First-principles data

TiMo3S6Te2 [P3m1], on the lattice of ZrMo3S6Te2 / rev-vdW-DF2 / net magnetization 0.01 Bohr magnetons per atom
Ca4GaBi [C2/c] / r²SCAN / net magnetization 0.17 Bohr magnetons per atom
CrZnBaF7 [P21/c] / r2SCAN+U / net magnetization 0.30 Bohr magnetons per atom
MnTiF6 [Fm-3m], +2% uniaxial strain along [111], other dimensions held / LAK / net magnetization 0.62 Bohr magnetons per atom
In3AgLa6Te14 [P3] / r²SCAN / net magnetization 0.00 Bohr magnetons per atom
NiPt4 [I4/m] / r²SCAN / net magnetization 0.50 Bohr magnetons per atom
HfTaMn2Ir2Al2 [P-4m2] / r²SCAN / net magnetization 0.00 Bohr magnetons per atom
PtPd14Te [Amm2] / r²SCAN / net magnetization 0.22 Bohr magnetons per atom
EuF3 [Pnma] / B3LYP / net magnetization 1.50 Bohr magnetons per atom
PbRe2O6 [R-3m] / r²SCAN / net magnetization 0.00 Bohr magnetons per atom
GaIrCeH [P4/nmm] / r²SCAN / net magnetization 0.22 Bohr magnetons per atom
RuCeB4 [P4/mmm] / r²SCAN / net magnetization 0.00 Bohr magnetons per atom
Pt4NiTa [Cmmm] / r²SCAN / net magnetization 0.00 Bohr magnetons per atom
Cd5OS4 [I-4m2] / HSE06+D3 / net magnetization 0.00 Bohr magnetons per atom
ZnCo3Y4 [Pmm2] / r²SCAN / net magnetization 0.00 Bohr magnetons per atom
RhRbCs3O4 [Cm] / mBEEF / net magnetization 0.33 Bohr magnetons per atom